When EuHgPb (P63mc) is calculated with HSE06 hybrid DFT, the net magnetic moment μ is 2.34 Bohr magnetons per atom.

When rhombohedral Nb2V3Fe (R-3m) (biaxially strained by -3% in the (0001) plane) is calculated with HSE06 hybrid DFT, the calculated band gap is 0.00 eV.

When monoclinic Nb2V4Sn3C3 (C2/c) is calculated with r2SCAN meta-GGA, the ω_p is 2.85 eV, the Fermi velocity v_F (rms) is 3.01 ×10⁵ m/s, the resistivity–mean free path product (ρλ) is 20.9 ×10⁻¹⁶ Ω m², the lowest Drude plasma frequency is 1.75 eV, the maximum plasma energy ħω_p is 3.33 eV and the ρ_0λ along the best axis is 15.6 ×10⁻¹⁶ Ω m².

When wurtzite HgSe (P6_3mc) is calculated with r²SCAN+D4, the ΔH_f is -0.24 eV per atom. As measured, HgSe (F-43m) has a formation enthalpy of -10.4 kcal/mol (298 K).